Simulation summary

BiOCl on SbI3; r2SCAN+rVV10 with HSE06 band edges; conduction band lineup (BiOCl measured from SbI3): -0.639 eV